First-principles data

hexagonal YPd2Al (space group P63/mmc); r2SCAN meta-GGA; interband ε2 (3 eV): 9.4; interband ε2 (5 eV): 6.0
monoclinic BiSn4TeSe2 (space group P2/m); r2SCAN+rVV10; interband ε2 (3 eV): 14; interband ε2 (5 eV): 3.1
Cu4Ag3 (space group I4/mmm); r2SCAN meta-GGA; interband ε2 (0.5 eV): 16; interband ε2 (0.75 eV): 9.3; interband ε2 (1 eV): 8.1; interband ε2 (1.25 eV): 4.9; interband ε2 (1.5 eV): 2.3; interband ε2 (2 eV): 4.4
tetragonal Sr2Ga3Al5 (space group P-4m2); r2SCAN meta-GGA; interband ε2 (3 eV): 20; interband ε2 (5 eV): 4.1
tetragonal FeCo2Al3 (space group P4/mmm); r2SCAN meta-GGA; interband ε2 (3 eV): 10; interband ε2 (5 eV): 10
orthorhombic LaPdAl4 (space group Pmma); r2SCAN meta-GGA; interband ε2 (0.5 eV): 47; interband ε2 (0.75 eV): 32; interband ε2 (1 eV): 36; interband ε2 (1.25 eV): 35; interband ε2 (1.5 eV): 33; interband ε2 (2 eV): 29
trigonal YRhPt2Ge2 (space group P-3m1); r2SCAN meta-GGA; interband ε2 (3 eV): 9.1; interband ε2 (5 eV): 8.9
cubic Sc3Ni6Zn2 (space group Im-3m); r2SCAN meta-GGA; interband ε2 (3 eV): 9.9; interband ε2 (5 eV): 7.1
cubic ReTcO6 (space group Fm-3m); r2SCAN meta-GGA; interband ε2 (0.5 eV): 5.0; interband ε2 (0.75 eV): 1.4; interband ε2 (1 eV): 0.52; interband ε2 (1.25 eV): 0.23; interband ε2 (1.5 eV): 0.11; interband ε2 (2 eV): 0.40
tetragonal Zr2Nb2Rh (space group I4/mmm); r2SCAN meta-GGA; interband ε2 (0.5 eV): 89; interband ε2 (0.75 eV): 72; interband ε2 (1 eV): 54; interband ε2 (1.25 eV): 43; interband ε2 (1.5 eV): 36; interband ε2 (2 eV): 26
cubic V3Zn3N (space group Fd-3m); r2SCAN meta-GGA; interband ε2 (3 eV): 20; interband ε2 (5 eV): 8.5
hexagonal LaYPd4In2 (space group P-6m2); r2SCAN meta-GGA; interband ε2 (3 eV): 9.2; interband ε2 (5 eV): 7.5